Computed values

- RbInBiH (R3m): r2SCAN+rVV10 shifted to the HSE06 gap refractive index n (λ → ∞) 3.32, optical permittivity ε_opt 11.1, 589 nm refractive index 3.20, long-wavelength birefringence 1.225, double refraction for 589 nm light 0.668, optical absorption edge at 1 μm⁻¹ (direct transitions only) 0.49 eV
- Ac2TeSe2 (P-3m1): r2SCAN+rVV10 shifted to the HSE06 gap refractive index n (λ → ∞) 2.52, optical permittivity ε_opt 6.35, 589 nm refractive index 2.70, long-wavelength birefringence 0.035, double refraction for 589 nm light 0.041, Abbe value 11
- monoclinic NaNF (P2₁/c): r2SCAN shifted to the HSE06 gap refractive index n (λ → ∞) 1.35, optical permittivity ε_opt 1.83, 589 nm refractive index 1.36, long-wavelength birefringence 0.119, double refraction for 589 nm light 0.125, Abbe value 74
- tetragonal RaZn₂P₂ (I4/mmm): r2SCAN shifted to the HSE06 gap refractive index n (λ → ∞) 3.12, optical permittivity ε_opt 9.71, 589 nm refractive index 3.42, long-wavelength birefringence 0.115, double refraction for 589 nm light 0.069, optical absorption edge at 1 μm⁻¹ (direct transitions only) 1.19 eV
- ScCrO2Br2 (Pmm2): r2SCAN+U+rVV10 shifted to the HSE06 gap refractive index n (λ → ∞) 2.04, optical permittivity ε_opt 4.18, 589 nm refractive index 2.12, long-wavelength birefringence 0.178, double refraction for 589 nm light 0.188, Abbe value 19
- cubic K₄Pa₃NbO₁₂ (Im3̄m): r2SCAN shifted to the HSE06 gap refractive index n (λ → ∞) 1.99, optical permittivity ε_opt 3.97, 589 nm refractive index 2.04, Abbe value 29, optical absorption edge at 1 μm⁻¹ (direct transitions only) 5.12 eV, calculated absorption edge offset above E_g 0.34 eV
- trigonal CaZrTeO₆ (P3̄1c): r2SCAN shifted to the HSE06 gap refractive index n (λ → ∞) 1.86, optical permittivity ε_opt 3.46, 589 nm refractive index 1.89, long-wavelength birefringence 0.116, double refraction for 589 nm light 0.125, Abbe value 42
- monoclinic La₅Nb₂O₁₂ (C2/m): r2SCAN shifted to the HSE06 gap refractive index n (λ → ∞) 2.14, optical permittivity ε_opt 4.58, 589 nm refractive index 2.05, long-wavelength birefringence 0.224, double refraction for 589 nm light 0.270, optical absorption edge at 1 μm⁻¹ (direct transitions only) 1.87 eV
- triclinic YAgW₂O₈ (P1): r2SCAN shifted to the HSE06 gap refractive index n (λ → ∞) 2.15, optical permittivity ε_opt 4.64, 589 nm refractive index 2.22, long-wavelength birefringence 0.179, double refraction for 589 nm light 0.209, Abbe value 23
- orthorhombic Na₂AgCdCl₅ (Cmc2₁): r2SCAN+rVV10 shifted to the HSE06 gap refractive index n (λ → ∞) 1.75, optical permittivity ε_opt 3.07, 589 nm refractive index 1.78, long-wavelength birefringence 0.043, double refraction for 589 nm light 0.048, Abbe value 37
- triclinic Na₂CrTi₂Se₆ (P1̄): r2SCAN shifted to the HSE06 gap refractive index n (λ → ∞) 3.01, optical permittivity ε_opt 9.05, 589 nm refractive index 3.05, long-wavelength birefringence 0.731, double refraction for 589 nm light 1.141, optical absorption edge at 1 μm⁻¹ (direct transitions only) 1.33 eV
- triclinic C₄H₁₀I₃NZr (P1̄): r2SCAN+rVV10 shifted to the HSE06 gap refractive index n (λ → ∞) 1.99, optical permittivity ε_opt 3.96, 589 nm refractive index 2.09, long-wavelength birefringence 0.098, double refraction for 589 nm light 0.140, Abbe value 12
- tetragonal Ca₄Bi₂Te (I4̄2d): r2SCAN shifted to the HSE06 gap + SOC refractive index n (λ → ∞) 3.20, optical permittivity ε_opt 10.2, 589 nm refractive index 3.80, long-wavelength birefringence 0.032, double refraction for 589 nm light 0.036, optical absorption edge at 1 μm⁻¹ (direct transitions only) 1.36 eV
- monoclinic Rb₂Ge₃Br₈ (C2/m): r2SCAN+rVV10 shifted to the HSE06 gap refractive index n (λ → ∞) 2.06, optical permittivity ε_opt 4.25, 589 nm refractive index 2.16, long-wavelength birefringence 0.051, double refraction for 589 nm light 0.067, Abbe value 14
- FrAgPS3 (C2/m): r2SCAN+rVV10 shifted to the HSE06 gap refractive index n (λ → ∞) 2.13, optical permittivity ε_opt 4.52, 589 nm refractive index 2.21, long-wavelength birefringence 0.069, double refraction for 589 nm light 0.081, Abbe value 18
- monoclinic dicalcium aluminosilicate (P2₁): r2SCAN shifted to the HSE06 gap refractive index n (λ → ∞) 1.65, optical permittivity ε_opt 2.73, 589 nm refractive index 1.67, long-wavelength birefringence 0.002, double refraction for 589 nm light 0.002, Abbe value 63; vs experimental value: Ca2Al2SiO7 (gehlenite, P-421m): refractive index = 1.669 (at 589 nm), size of the birefringence = 0.011 (at 589 nm, approximate value)
- tetragonal ThCmO₄ (I4₁/amd): r2SCAN shifted to the HSE06 gap refractive index n (λ → ∞) 2.40, optical permittivity ε_opt 5.77, 589 nm refractive index 2.54, long-wavelength birefringence 0.034, double refraction for 589 nm light 0.242, optical absorption edge at 1 μm⁻¹ (direct transitions only) 1.51 eV
- tetragonal BiGa₂Se₄ (P4/nnc): r2SCAN shifted to the HSE06 gap + SOC refractive index n (λ → ∞) 2.92, optical permittivity ε_opt 8.51, 589 nm refractive index 3.54, long-wavelength birefringence 0.110, double refraction for 589 nm light 0.256, optical absorption edge at 1 μm⁻¹ (direct transitions only) 2.24 eV
- Na2O2·8H2O (C2/c): r2SCAN+rVV10 shifted to the HSE06 gap refractive index n (λ → ∞) 1.47, optical permittivity ε_opt 2.15, 589 nm refractive index 1.48, long-wavelength birefringence 0.017, double refraction for 589 nm light 0.017, Abbe value 75
- KCuPdO2 (Imma): r2SCAN shifted to the HSE06 gap refractive index n (λ → ∞) 2.18, optical permittivity ε_opt 4.77, 589 nm refractive index 2.33, long-wavelength birefringence 0.087, double refraction for 589 nm light 0.121, Abbe value 9.3
- monoclinic NaPaF₅ (C2/c): r2SCAN shifted to the HSE06 gap refractive index n (λ → ∞) 1.43, optical permittivity ε_opt 2.04, 589 nm refractive index 1.44, long-wavelength birefringence 0.020, double refraction for 589 nm light 0.021, Abbe value 68
- Na2CaP2S6·8H2O (C2/c): r2SCAN+rVV10 shifted to the HSE06 gap refractive index n (λ → ∞) 1.86, optical permittivity ε_opt 3.46, 589 nm refractive index 1.91, long-wavelength birefringence 0.045, double refraction for 589 nm light 0.048, Abbe value 26
- monoclinic AgGe₂BO₆ (C2/c): r2SCAN shifted to the HSE06 gap refractive index n (λ → ∞) 1.74, optical permittivity ε_opt 3.02, 589 nm refractive index 1.76, long-wavelength birefringence 0.034, double refraction for 589 nm light 0.034, Abbe value 45
- tetragonal vanadium(IV) fluoride (I4/mmm): r2SCAN+U+rVV10 shifted to the HSE06 gap refractive index n (λ → ∞) 1.71, optical permittivity ε_opt 2.91, 589 nm refractive index 1.74, long-wavelength birefringence 0.302, double refraction for 589 nm light 0.324, Abbe value 34
- Rb2KAs2Cl9 (P321): r2SCAN+rVV10 shifted to the HSE06 gap refractive index n (λ → ∞) 2.03, optical permittivity ε_opt 4.14, 589 nm refractive index 2.16, long-wavelength birefringence 0.005, double refraction for 589 nm light 0.007, Abbe value 10
- rhombohedral K₄NdDy₃Te₈ (R3̄m): r2SCAN+rVV10 shifted to the HSE06 gap refractive index n (λ → ∞) 2.51, optical permittivity ε_opt 6.30, 589 nm refractive index 2.83, long-wavelength birefringence 0.181, double refraction for 589 nm light 0.337, optical absorption edge at 1 μm⁻¹ (direct transitions only) 2.75 eV
- LiSbF4 (P213): r2SCAN shifted to the HSE06 gap refractive index n (λ → ∞) 1.62, optical permittivity ε_opt 2.61, 589 nm refractive index 1.64, Abbe value 42, optical absorption edge at 1 μm⁻¹ (direct transitions only) 6.78 eV, calculated absorption edge offset above E_g 0.10 eV
- rhombohedral K₃TeO₃F₃ (R3): r2SCAN shifted to the HSE06 gap refractive index n (λ → ∞) 1.55, optical permittivity ε_opt 2.40, 589 nm refractive index 1.57, long-wavelength birefringence 0.017, double refraction for 589 nm light 0.018, Abbe value 50
- hexagonal Na₅AgAs₂ (P6₃/mmc): r2SCAN+rVV10 shifted to the HSE06 gap refractive index n (λ → ∞) 2.70, optical permittivity ε_opt 7.28, 589 nm refractive index 3.54, long-wavelength birefringence 0.579, double refraction for 589 nm light 1.965, optical absorption edge at 1 μm⁻¹ (direct transitions only) 1.50 eV
- trigonal Cs₃AcV₂O₈ (P3̄m1): r2SCAN shifted to the HSE06 gap refractive index n (λ → ∞) 1.82, optical permittivity ε_opt 3.32, 589 nm refractive index 1.86, long-wavelength birefringence 0.033, double refraction for 589 nm light 0.034, Abbe value 32
- langasite-type lanthanum gallium germanate: r2SCAN shifted to the HSE06 gap refractive index n (λ → ∞) 1.89, optical permittivity ε_opt 3.56, 589 nm refractive index 1.91, long-wavelength birefringence 0.008, double refraction for 589 nm light 0.007, Abbe value 45
- monoclinic bismuth orthoarsenate (P2₁/c): r2SCAN shifted to the HSE06 gap refractive index n (λ → ∞) 2.08, optical permittivity ε_opt 4.33, 589 nm refractive index 2.13, long-wavelength birefringence 0.055, double refraction for 589 nm light 0.058, Abbe value 29; vs experimental value: refractive index = 2.2 (rooseveltite, at 589 nm)